Within HSE06, a Cl substitutional on N in a-Si<sub>2</sub>N<sub>2</sub>O (remark: this method failed its lab check in oxides; a learned potential made the glass; the carrier often lies away from the defect) is found to have a σ[ε(+2/+1)] over sites, level referenced to the VBM of 0.53 eV and a σ[ε(+1/0)] over sites, level referenced to the VBM of 0.63 eV.